DFT results

- PtPd₃Sr₆ (P2₁/m): r2SCAN Fermi-level density of states g(EF) in the presence of SOC 0.41 per eV per atom
- InPtTe (Pca2₁): r2SCAN Fermi-level density of states g(EF) in the presence of SOC 0.57 per eV per atom